* TlLa16Ir15O48 (P-1): r²SCANh unit-cell volume 1022 Å³, number of formula units Z 1
* CsBr2F (P4/mmm): LDA volume of the conventional unit cell (Z = 1) 121.8 Å³
* ScNi4Cu (F-43m): GGA-PBEsol unit cell volume 290.0 Å³, number of formula units Z 4
* Cr3InN4 (Pm-3m): SevenNet-l3i5 (machine-learned potential) (remark: not the ground state) unit cell volume 81.30 Å³, number of formula units Z 1
* Ga2ZnGeO6 (R3): HISS+SOC unit cell volume (hexagonal axes) 286.1 Å³, number of atoms in the cell 30
* HfTi2N (Cmc21): MACE-MPA-0 (machine-learned potential) unit-cell volume (Z = 4) 238.3 Å³
* β-InSe (P63/mmc): HSE06+D3 conventional cell volume (8 atoms) 242.2 Å³, volume per atom 30.27 Å³
* TaB2 (I41/amd): r²SCAN conventional cell volume 109.2 Å³, number of atoms in the cell 12